crystal & symmetry & case & method & remark & result \\
\hline
Cr$_{2}$Te$_{6}$Ti & #12 & - & r2SCAN+rVV10 & - & first-neighbor distance r(Cr–Te) 2.70 Å; first-neighbor distance r(Ti–Te) 2.76 Å \\
dithorium oxide phosphate & #64 & electron trapped by its own lattice distortion & r2SCAN & - & polaron stabilization energy 0.86 eV; energy level below the conduction band minimum 2.00 eV; lattice distortion energy 1.14 eV; hopping barrier 0.15 eV \\
Al$_{2}$NiRh & #123 & - & r2SCAN & metallic, and in good metals electrons carry most of the heat & Wiedemann–Franz electronic thermal conductivity at room temperature 80 W/(m K); bulk-to-shear modulus ratio 2.16; compressional wave velocity 6.63 km/s; transverse acoustic velocity 3.55 km/s; mean sound velocity v$_{m}$ 3.97 km/s; characteristic Debye temperature Θ 509 K; κ$_{ph}$,min 1.4 W/(m K) \\
Rh$_{2}$Ti$_{4}$Zn$_{3}$ & #12 & - & r2SCAN & - & ħω_p 2.11 eV; v$_{F}$,rms 2.12 ×10⁵ m/s; resistivity–mean free path product (ρλ) 25.7 ×10⁻¹⁶ Ω m²; smallest intraband plasma frequency 1.74 eV; maximum Drude plasma frequency 2.54 eV; ρλ product along the best axis 18.3 ×10⁻¹⁶ Ω m² \\
NaGaTe2 & I4/mcm & - & r2SCAN+rVV10 & - & highest phonon frequency ω$_{max}$ 240 1/cm; phonon band centre 113 1/cm; Debye temperature from the first moment of the phonon density of states 216 K; largest phonon DOS gap 9 1/cm; zero-point vibrational energy 20.9 meV per atom; heat capacity per unit mass at constant volume and 298 K 0.278 kJ/(kg K) \\
Au$_{2}$PtSc & #119 & - & r2SCAN & - & hyperbolic bandwidth 0.00 eV; average imaginary part of the interband relative permittivity (800–2500 nm) 9.6 \\
CGa$_{2}$Mn$_{2}$Y & #123 & -3% uniaxial strain along [100] & HSE06 & - & DOS within ~0.2 eV of E$_{F}$ 0.290 states/eV per atom; spin polarisation near the Fermi level -0.67 %; largest local spin magnetic moment μ$_{spin}$ 3.267 Bohr magnetons; energy relative to the unstrained structure 8.329 meV per atom; uniaxial tensile stress (negative in compression) -6.123 GPa \\
Na3ScCr2S6 & C2/m & - & r2SCAN & - & electric field gradient V$_{zz}$ at Sc 0.83 ×10²¹ V/m²; EFG asymmetry parameter η at the Sc site 0.11; modulus of the scandium nuclear quadrupole coupling e²Qq/h 4.41 MHz; position of the highest-frequency peak in the scandium NQR spectrum 0.943 MHz; electric field gradient V$_{zz}$ at Cr -0.057 ×10²¹ V/m²; EFG asymmetry parameter η at the Cr site 0.86 \\
Fe2Sc2OF10 & Fmmm & - & r2SCAN+U & - & ρ$_{calc}$ 2.84 g/cm3; E$_{hull}$ (compound itself excluded from the hull) 73 meV per atom \\
Ag$_{2}$HgSe$_{4}$Si & #121 & - & r2SCANh & - & magnetic moment 0.00 μB per atom \\
ordered W$_{0.5}$Mo$_{2.5}$Nb & #139 & - & PET-OMAD-S (machine-learned potential) & - & G$_{H}$ 85.59 GPa; modulus of elasticity (Hill average) 229.3 GPa; stiffness matrix element C11 397.7 GPa; stiffness matrix element C12 159.4 GPa; stiffness matrix element C13 158.0 GPa; stiffness matrix element C33 397.0 GPa \\
CaCu$_{10}$Ni$_{2}$ & #69 & - & r2SCAN & - & interband ε$_{2}$ at 3 eV 10; interband ε$_{2}$ at 5 eV 4.8 \\
AlSc$_{3}$Zr$_{2}$ & #65 & - & r2SCAN & metallic, and in good metals electrons carry most of the heat & bulk-to-shear modulus ratio 1.70; compressional wave velocity 5.57 km/s; transverse acoustic velocity 3.20 km/s; mean sound velocity v$_{m}$ 3.55 km/s; characteristic Debye temperature Θ 375 K; κ$_{ph}$,min 0.84 W/(m K) \\
Eu$_{3}$LaO$_{16}$V$_{4}$ & #21 & - & r2SCAN & - & electron effective mass m$_{e}$* along the a direction 15 m0 \\
K2MoO2S2 & C2/c & electrons & r2SCAN+SOC & - & maximum PF/τ at room temperature 11 ×10¹⁰ W/(m K² s); maximum PF/τ at 600 K 18 ×10¹⁰ W/(m K² s); maximum PF/τ at 900 K 19 ×10¹⁰ W/(m K² s) \\
AlH$_{5}$Sr & #57 & at 600 K & r2SCAN & - & cubic anharmonic force as a percentage of the harmonic force at classical thermal displacements 28; percentage contribution of four-phonon processes to the scattering of heat-carrying phonons 16; percentage contribution of tunneling to thermal conductivity 25 \\
Se$_{2}$SnSr & #8 & - & HSE06+SOC & - & S (undoped, third-best conducting axis, 300 K) 525 uV/K; S (undoped, third-best conducting axis, 600 K) 342 uV/K; S (undoped, third-best conducting axis, 900 K) 247 uV/K \\
tetragonal InGaP$_{2}$ (112) [zincblende (110)] on monoclinic strontium metaniobate (010) & - & - & r2SCAN+rVV10 with HSE06 band edges & - & valence-band offset (InGaP$_{2}$ minus SrNb$_{2}$O$_{6}$) 3.31 eV; conduction-band offset (InGaP$_{2}$ minus SrNb$_{2}$O$_{6}$) 0.58 eV \\
La$_{2}$Rh$_{5}$Zn$_{12}$ & #166 & - & r2SCAN & - & CIELAB lightness 79; CIELAB a* (+ red, − green) 2; CIELAB b* 0.00; chroma C* 2 \\
Mg$_{3}$O$_{6}$W & #148 & substitutional Al on the Mg site & r2SCAN with HSE06 band edges & - & E(+/0) - E$_{VBM}$ 3.92 eV; E$_{CBM}$ - E(+/0) 0.89 eV \\
GaLaOSe$_{2}$ & #29 & - & r2SCAN & - & dω_max/dP 5.9 cm-1/GPa; mode Grüneisen parameter of the highest-frequency phonon 0.67; minimum mode Grüneisen parameter for frequencies at or above 50 cm-1 0.0; volumetric elastic modulus 56 GPa \\
As$_{4}$Ga$_{4}$SZn & #160 & substitutional Te on the As site (site 3 of 4), 1 in 16 & r2SCAN & - & calculated width of the largest electronic gap close to E$_{F}$ 0.843 eV; calculated HOMO-LUMO gap 0.000 eV \\
Al$_{3}$AsCd$_{3}$Sb$_{2}$Se$_{3}$ & #8 & - & HSE06 & - & calculated band-gap energy 1.54 eV \\
Al$_{3}$Ir$_{4}$Mn & #139 & - & r2SCAN & - & Mn 3d contribution to N(E$_{F}$) in states per eV per Mn atom 0.22; Ir 5d contribution to N(E$_{F}$) in states per eV per Ir atom 0.17; Al 3p contribution to N(E$_{F}$) in states per eV per Al atom 0.072 \\
BiCuSeTe & R-3m & - & GAM & - & formation enthalpy -0.08 eV atom⁻¹ \\
amorphous Ta-Si-Hf-O (cation ratio Ta:Si:Hf = 64:23:13) & - & - & r2SCAN+rVV10 & a learned potential made the glass & high-frequency dielectric constant ε$_{∞}$ 3.78; total static dielectric constant 15.2 \\
LiSSeTl & #24 & - & PBEsol & doubtful & average high-frequency dielectric constant 7.495; zero-frequency electronic refractive index (directional average) 2.738 \\
HfOZr & #156 & - & v2-sregTM & - & DOS within ~0.4 eV of E$_{F}$ 0.291 states/eV per atom \\
La5Ru2Bi & I4/mcm & - & r2SCAN & - & ħω_p 2.07 eV; v$_{F}$,rms 2.48 ×10⁵ m/s; resistivity–mean free path product (ρλ) 31.1 ×10⁻¹⁶ Ω m²; smallest intraband plasma frequency 1.85 eV; maximum Drude plasma frequency 2.17 eV; ρλ product along the best axis 29.5 ×10⁻¹⁶ Ω m² \\
MnSeTeZn & #160 & - & r2SCAN+rVV10 & - & modulus of the manganese nuclear quadrupole coupling e²Qq/h 7.97 MHz; position of the highest-frequency peak in the manganese NQR spectrum 2.37 MHz; electric field gradient V$_{zz}$ at Te -4.74 ×10²¹ V/m²; EFG asymmetry parameter η at the Te site 0.17; electric field gradient V$_{zz}$ at Se 3.77 ×10²¹ V/m²; EFG asymmetry parameter η at the Se site 0.08 \\
BBa$_{3}$O$_{3}$P & #194 & substitutional F on the O site & r2SCAN with HSE06 band edges & - & E(+/-) - E$_{VBM}$ 1.92 eV; E$_{CBM}$ - E(+/-) 0.35 eV \\
CuS$_{7}$SiY$_{3}$(10-10) surface & #173 & terminated by S over S and Y, from the bulk band edges & r2SCAN & - & surface EA 3.78 eV \\